Formula	Symmetry	Functional	Energy above competing phases [meV/atom]	States at Fermi level [per eV per atom]
Au2CdSn7	R3m	DFT-r2SCAN	36	0.26